First-principles data

Cu2CoSiO5 [C2/m] by r2SCAN+U => energy above hull (E_hull) 37 meV atom⁻¹, crystallographic density Dx 4.75 g/cm3
FrSeO2F [P21/m] by DFT-r2SCAN => mh* (19° from c) 3.6 m₀, effective mass of holes at 19° to the bc-plane normal 5.8 m₀, effective mass of holes in the b direction 9.0 m₀
zinc oxide [P3m1] by DFT-r2SCAN => specific heat cv at 298 K 0.489 J/g·K
TlNbOBr4 [C2], -0.8% equibiaxial strain in (010) by DFT-HSE06 => calculated energy gap 1.8 eV